compound  space group  method  remark  net magnetic moment [μB per formula unit]
cubic LiSr₂In  Fm3̄m, no. 225  DFT (r2SCAN)  the magnetic order is undecided  0.1
orthorhombic CaPt₃O₆  Cmmm, no. 65  DFT (r2SCAN)  -  0.00